DFT results

La2N2S2Si [P2_1, no. 4] by r2SCAN+rVV10 -> theoretical Eg^dir 2.82 eV
AuMnPSr [P4/nmm, no. 129] by r2SCAN -> bulk modulus K 58 GPa